First-principles data

orthorhombic WTiO₄ (Cmmm) by CHGNet 0.3.0 (machine-learned potential) (remark: doubtful: it relaxed to a cell whose proportions differ from the given one's by over 8%) → unit cell volume (12 atoms) 138.5 Å³
monoclinic Mg₆Te₅Se (C2/m) by r2SCAN → unit cell volume 608.3 Å³, number of formula units Z 2, volume per atom 25.35 Å³
rhombohedral In₅P₃As₂ (R3m) by PBEsol → unit cell volume (hexagonal axes, 30 atoms) 795.2 Å³
TbZn2Ga (Fm-3m) by MACE-MPA-0 (machine-learned potential) → unit cell volume (16 atoms) 293.2 Å³, volume per atom 18.32 Å³
trigonal NaLiS₂ (P3m1) by r2SCAN → unit cell volume 155.3 Å³, number of formula units Z 2
tetragonal Ba₂CuOsO₆ (I4/mmm) by r2SCAN → unit cell volume 266.6 Å³, number of atoms in the cell 20, volume per atom 13.33 Å³
rock-salt germanium selenide (Fm3̄m) by PW91 → unit cell volume 181.7 Å³, number of formula units Z 4
HfZrN2 (Pmmn) by PET-OMat-S (machine-learned potential) → unit cell volume 95.24 Å³, number of atoms in the cell 8, volume per atom 11.90 Å³